DFT results

Fe2P-type Pt2Ge by AM05 -> cell volume V (9 atoms) 136.0 Å³, volume per atom 15.11 Å³
rhombohedral TiTaC2 (space group R-3m) by DFT (PBEsol) -> cell volume V (hexagonal axes, 12 atoms) 125.6 Å³
tetragonal YLu5Ru4Ni2 (space group I4/mmm) by DFT (r2SCAN) -> cell volume V 437.1 Å³, number of atoms in the cell 24
rhombohedral Ca4C3S (space group R3m) by r2SCAN+rVV10 -> cell volume V (hexagonal axes) 510.5 Å³, number of atoms in the cell 24
Rb2CuP (space group Pnma) by DFT (r2SCAN) -> cell volume V 513.8 Å³, number of atoms in the cell 16, volume per atom 32.11 Å³
MgNb6O16 (space group P-1) by DFT (PBEsol) -> cell volume V 275.8 Å³, number of atoms in the cell 23, volume per atom 11.99 Å³
ScPd2Ga (space group Fm-3m) by DFT (PBE) -> cell volume V (16 atoms) 261.0 Å³, volume per atom 16.31 Å³
hexagonal Ti4AuSnC2 (space group P-6m2) by r2SCAN+SOC -> cell volume V 114.6 Å³, number of atoms in the cell 8
trigonal LuAuTe2 (space group P-3m1) by r2SCAN+rVV10 -> cell volume V (Z = 1) 108.3 Å³, volume per atom 27.07 Å³
rhombohedral Ge (space group R-3m) by AM05 -> cell volume V (hexagonal axes, 3 atoms) 57.16 Å³, volume per atom 19.05 Å³
WMo4S5Se5 (space group Cm) by rev-vdW-DF2 -> cell volume V 577.1 Å³, number of atoms in the cell 30, volume per atom 19.24 Å³
Pd by DFT (r2SCAN) -> cell volume V (4 atoms) 59.71 Å³
orthorhombic LiAlSi2N4 (space group Pmn2_1) by DFT (PBE) -> cell volume V 157.9 Å³, number of atoms in the cell 16, volume per atom 9.870 Å³
HfMo2CN2 (space group P3m1) by PET-OMat-S (machine-learned potential) -> cell volume V (Z = 1) 65.01 Å³
monoclinic Li3TaO4 (space group C2/m) by DFT (PBEsol) -> cell volume V (16 atoms) 148.4 Å³, volume per atom 9.275 Å³
δ-AuSn (space group P63/mmc) by DFT (PBE) -> cell volume V (Z = 2) 96.49 Å³